Simulation summary

| Compound | Space group | System | Theory | Computed direct band gap [eV] |
|---|---|---|---|---|
| K2NiF4-type SnBa2O4 | - | - | DFT (PBEsol) | 3.127 |
| ZnBeS2 | #160 | -1.6% isotropic strain within the (0001) plane | r2SCAN meta-GGA | 3.836 |